HSE06 gives a (121)-oriented IrLa$_2$O$_5$ surface [I4/m] (O-terminated, with O and LaIrO beneath, from the bulk band edges) a surface ionization potential (IP) of 5.08 eV.
r2SCAN predicts that Ga$_2$Dy [P6/mmm] has a main component V$_{zz}$ of the EFG tensor at Ga of 0.59 ×10²¹ V/m², a gallium electric field gradient (EFG) asymmetry parameter of 0.00, a size of the Ga NMR quadrupolar coupling C$_Q$ of 2.42 MHz and a frequency of the uppermost Ga NQR line of 1.21 MHz.
r2SCAN predicts that IrZrBa$_2$O$_6$ [Fm$\bar{3}$m] has a theoretical insulating-spin bandgap of 2.57 eV.
r2SCAN+rVV10 predicts that P4/nmm AgLaOS(102) on Fm-3m MgSe(100) has an ideal work of separation (W$_{sep}$) of 1.24 J m⁻², a shortest film–substrate distance of 1.97 angstrom and an interfacial dipole energy of -0.18 eV.
r2SCAN gives Ni$_5$ScP$_2$ [Immm] (remark: metallic, and in good metals electrons carry most of the heat) a Pugh ratio (K/G) of 2.28, a longitudinal wave speed c$_L$ of 6.57 km s⁻¹, a transverse speed of sound of 3.46 km s⁻¹, a Debye-averaged speed of sound of 3.87 km s⁻¹, a Debye characteristic temperature of 501 K and a minimum lattice thermal conductivity of 1.4 W/m-K.
r2SCAN+rVV10 gives a-(ZrO$_2$)$_{0.637}$(TiO$_2$)$_{0.246}$(Y$_2$O$_3$)$_{0.117}$ (remark: a learned potential made the glass) a gravimetric density of 5.125 g/cm^3, a Young modulus of 129.156 GPa, an average coordination number of the cations of 6.357, a bond length averaged over all bonds of 2.136 angstrom and a per-atom formation energy of -3.638 eV/atom.
r2SCAN+rVV10 with HSE06 band edges gives a barium vacancy ($\mathrm{V_{Ba}}$) in SnAu$_2$BaS$_4$ [C222$_1$] an E(−1/0) - E$_{VBM}$ of 0.05 eV, an E$_{CBM}$ - E(−1/0) of 1.43 eV, an E(−2/−1) - E$_{VBM}$ of 0.20 eV and an E$_{CBM}$ - E(−2/−1) of 1.28 eV.
HSE06 predicts that Zn$_4$FeMn [P4/mmm] (remark: without LO-TO splitting) has a top zone-centre optical mode of 220 cm⁻¹.